1. orthorhombic SrP2N4 in Ama2, no. 40: DFT (r2SCAN) net magnetic moment 0.00 μB/formula unit
2. tetragonal Al3NiMn2 in P4/mmm, no. 123: DFT (r2SCAN) (remark: other calculations of this phase find no net moment) net magnetic moment 5.38 μB per formula unit